Computed values

SnNi2Sc2 in P4/mbm | PBEsol+SOC | phonon energy below which half of the resistivity at 77 K lies: 14 meV
ZnYGe in P63/mmc | r²SCAN | phonon energy below which half of the resistivity at 77 K lies: 14 meV
MgSc3O in Pm-3m | r²SCAN | phonon energy below which half of the resistivity at 77 K lies: 23 meV
ordered Hf0.5Ti0.5N in I41/amd | r²SCAN | phonon energy below which half of the resistivity at 77 K lies: 16 meV
CaZnGa3 in I-4m2 | r²SCAN | phonon energy below which half of the resistivity at 77 K lies: 9.8 meV
ThPt in Cmcm | r²SCAN | phonon energy below which half of the resistivity at 77 K lies: 8.3 meV
ZnCuRhMg3Y3 in P-6 | r²SCAN | phonon energy below which half of the resistivity at 77 K lies: 12 meV
Ni4ZrMg in F-43m | r²SCAN | phonon energy below which half of the resistivity at 77 K lies: 15 meV
PrAuIn in P-62m | r²SCAN | phonon energy below which half of the resistivity at 77 K lies: 8.1 meV
NbTe3 in Cmcm | PBEsol+SOC | phonon energy below which half of the resistivity at 77 K lies: 11 meV
WMo in Fd-3m | r²SCAN | phonon energy below which half of the resistivity at 77 K lies: 20 meV
B11 AuTi in P4/nmm | PBEsol+SOC | phonon energy below which half of the resistivity at 77 K lies: 10 meV